{"compound": "Sc3P2", "space_group": "Pnma", "method": "r2SCAN+rVV10, from the optical spectrum", "plasma frequency ωp of the free electrons [eV]": 1.92}